Calculated properties

Formula, Space group, Method, Result
Ca₂BiF, P2₁/c, r2SCAN+rVV10, unit cell volume (Z = 4) 419.8 Å³
CsTaS2, P63/mmc, r2SCAN+rVV10, volume of the unit cell 175.6 Å³; number of atoms in the cell 8; volume per atom 21.95 Å³
Mo₂CoB₂, Immm, MACE-MPA-0 (machine-learned potential), volume of the conventional unit cell (Z = 2) 103.0 Å³
Ge₂Sb₂Te₅ (GST), Cm, MACE-MPA-0 (machine-learned potential), cell volume 584.5 Å³; number of formula units Z 2; volume per atom 32.47 Å³